{"compound": "Mn₂Br₃F", "space_group": "No. 12", "method": "HSE06", "computed layer band gap [eV]": 4.40}
{"compound": "ZnRe2O8", "space_group": "P-3m1", "method": "HSE06", "computed layer band gap [eV]": 5.85}